First-principles data

Pd₆MgY (P4/mmm, #123) by PBEsol -> bulk modulus 148 GPa
Er₂P₃N₇ (P4̄2₁m, #113) by r²SCAN shifted to the HSE06 gap -> refractive index at long wavelengths 2.15, electronic permittivity 4.61, refractive index at 589 nm 2.19, birefringence at long wavelengths 0.079, birefringence at 589 nm 0.086, Abbe number 42
TiSi3C4 (Pmm2), +1% biaxial strain in the (001) plane by r²SCAN+D3(BJ)-ATM (remark: without LO-TO splitting) -> highest zone-center phonon 846 cm⁻¹
La2Nb3Si4 (P21/c) by r2SCAN -> electrons per atom (filled shells, Si 3p) 2.8, band centre from the Fermi level (filled shells, Si 3p) -2.75 eV